{"compound": "ZrVO4", "space_group": "P2/c", "method": "r²SCAN+U+rVV10", "atomic volume [A^3/atom]": 10.3}
{"compound": "Al5N2As3", "space_group": "R3m", "method": "PET-OMat-S (machine-learned potential)", "atomic volume [A^3/atom]": 17.8}